DFT results

Ba2ZrTiO6 in Pmm2 / PBE / cell volume V: 143.8 Å³ / number of formula units Z: 1
NaCaMnBr₅ in C2/c, no. 15 / r2SCAN+U+rVV10 / cell volume V (32 atoms): 1023 Å³ / volume per atom: 31.97 Å³